Simulation summary

According to r²SCAN, La₈PtAg₂ (C2/m, #12) has a reflectance (450 nm) of 61 %, a reflectance (550 nm) of 68 %, a reflectance (633 nm) of 68 % and a reflectance (650 nm) of 68 %.
According to HSE, AlNbO4 (Pnc2) (+2.4% uniaxial strain along [100], other dimensions held) has a calculated band gap of 4.66 eV.
At the r2SCAN+rVV10 level, Ta₃S₈Br₆ (P-1, #2) shows an energy above hull of 8 meV/atom, a cohesive energy of 4.29 eV/atom, a density of 4.82 g/cm³ and a formation energy with spin-orbit coupling of -0.841 eV/atom.
According to r2SCAN+U, a neutral Ca-site vacancy in CaNi₄O₈ (R-3m, #166) (Ca-rich chemical potentials) has a change of net moment of 0.0 μB.
According to HSE, SnO(SO₄) (C2/c, #15) has an electronic permittivity of 2.81, a refractive index of 1.68, a birefringence of 0.066, a reflectance below the gap of 0.064 and an electronic polarisability of 8.30 Å³ per formula unit.
At the r2SCAN+rVV10 level, R-3 La4Ti3O12(0001) on P42/mnm SnO2(101) shows a work of separation of 1.25 J/m², a shortest distance across of 2.05 Å and an interface dipole of -1.55 eV.
According to r²SCAN, La3YSn2 (Ibam) has an elastic constant (C11) of 77.5 GPa, an elastic constant (C12) of 36.9 GPa, an elastic constant (C13) of 21.2 GPa, an elastic constant (C22) of 98.1 GPa, an elastic constant (C23) of 33.0 GPa and an elastic constant (C33) of 80.5 GPa.
According to r²SCAN, SrNb₂As₂ (I4/mmm, #139) has an interband ε2 (0.5 eV) of 11, an interband ε2 (0.75 eV) of 7.9, an interband ε2 (1 eV) of 10, an interband ε2 (1.25 eV) of 11, an interband ε2 (1.5 eV) of 13 and an interband ε2 (2 eV) of 14.
At the r²SCAN level, Fe₂₃B₆ (Cmmm, #65) (remark: the magnetic order is undecided) shows a net moment of 1.96 μB/atom.
At the mBEEF level, Ag₂In (Pmmn, #59) shows a volume of 19.1 Å³/atom.
According to HSE, Rb4OTe (Cmcm) has a calculated band gap of 2.18 eV.
According to r²SCAN, Th₂Co₂Au (Cmmm, #65) has a mean Bader basin volume (Th) of 22.0 Å³, a mean Bader basin volume (Co) of 15.1 Å³ and a mean Bader basin volume (Au) of 26.5 Å³.
At the r²SCAN level, Ca₄Pu₃RuN₈ (R-3m, #166) shows a magnetisation of 0.52 T and a spin polarisation at Fermi level of 100 %.
According to r²SCAN, TlTaS₃ (Pnma, #62) has a nearest neighbours (Ta–S) of 2.24 Å and a nearest neighbours (Tl–S) of 3.14 Å.
At the r²SCAN level, BaPtSn2Si (I4mm) shows a lowest optical phonon at the zone centre (negative if imaginary) of 86.50 cm⁻¹.
According to HSE, Mo₂As₃ (C2/m, #12) (ε_[001] = -1%, uniaxial) has a calculated band gap of 0.00 eV.
According to r2SCAN+rVV10, ErO(NO₃) (Aem2, #39) has a volume of 11.7 Å³/atom.
At the r2SCAN+rVV10 with HSE06 band edges level, monolayer WSi2N4 on Cr(100) (remark: this method failed a lab check: a barrier's change between two contacts, against spectra) shows an electron barrier of 0.30 eV and a hole barrier of 2.394 eV.
According to r²SCAN, the (10-10) surface plane of Sc₃AgAl₃Si₂ (P-62m, #189) (Al-terminated, with Si beneath and, on the other side, ScAgAl-terminated, with Al beneath) has a mean surface energy of 1.35 J/m² and a mean tensile surface stress averaged over directions of 1.8 N/m.
At the r2SCAN with HSE06 band edges level, a Pb-on-Na antisite in NaPbB₅O₉ (P2₁/c, #14) (at the chemical potential limit most favorable to the defect) (remark: further charges may be stable) shows a formation energy with Fermi level in mid gap of 0.38 eV.
At the HSEsol level, Rb₂SnO₂ (P2₁2₁2₁, #19) shows a calculated band gap of 2.97 eV.
According to r²SCAN, Mn₂Co₂₁B₆ (Fm-3m, #225) has a volume of 9.7 Å³/atom.
At the r²SCAN level, TiRuIrIn (F-43m, #216) shows a sunlight absorbed by an opaque piece of 45 %, a daylight through a 10 nm film of 17 % and a mean interband ε2 from 800 to 2500 nm of 18.
At the r2SCAN+rVV10 level, BaPdSe2 (Cmcm) (at 300 K) shows a median free path (heat carriers) of 7.6 nm, a median speed (heat carriers) of 1.5 km/s and a median lifetime (heat carriers) of 5.2 ps.
At the r2SCAN+U and HSE06 level, MnPtSbO₆ (Pc, #7) shows a strongest infrared line of 557 cm-1, a strongest infrared line's intensity of 796 km/mol, a total infrared intensity of 6911 km/mol and a highest polar longitudinal frequency of 783 cm-1.
At the r2SCAN shifted to the HSE06 gap level, Fr₂NaAsO₄ (P2₁/m, #11) shows a refractive index at 589 nm (along b) of 1.73, a refractive index at 589 nm (at 37° from a) of 1.74 and a refractive index at 589 nm (at 34° from c) of 1.75.
According to r²SCAN, Sr₃Al₂SnGe (Imm2, #44) has a density of states within about 0.4 eV of the Fermi level of 0.280 states/eV per atom.
According to HSE, the Li–Ge complex (Li_Al–Ge_Al) in AlN has a net spin moment (charge 0) of 1 μB and a net spin moment (charge -1) of 0 μB.
At the GGA-PBEsol level, Ni₇Ge (Fm-3m, #225) ((001) in-plane biaxial strain of +3.6%, no out-of-plane cell relaxation) shows a lowest optical phonon at the zone centre (negative if imaginary) of 92.96 cm⁻¹.
At the HSE06 with spin-orbit coupling level, Mg2Si (Fm-3m) shows an inversion energy by HSE06 (negative if inverted) of 2.51 eV, a band gap by HSE06 with spin-orbit coupling of 0.55 eV and a topological band gap by HSE06 of 0.00 eV.
At the r²SCAN level, MgZr₂N₃ (Pnma, #62) shows a resistivity times mean free path along worst axis of 24.9 ×10⁻¹⁶ Ω m².
According to r2SCAN with spin–orbit coupling, AgBi2Se3Cl (P21/m) (remark: The undoped crystal's own electrons and holes change the coefficient by 10 μV/K or more up to 10¹⁸ per cm³ at 600 K and up to 10¹⁹ at 900 K, and the second set's often at heavier doping and lower temperature too. Those values hang on the gap, and on giving electrons and holes the same relaxation time. r2SCAN usually makes a gap too narrow. HSE06 gives these bands a gap of 0.81 eV) has a undoped Seebeck coefficient (300 K) of -70 μV/K, a undoped Seebeck coefficient (600 K) of 26 μV/K and a undoped Seebeck coefficient (900 K) of 58 μV/K.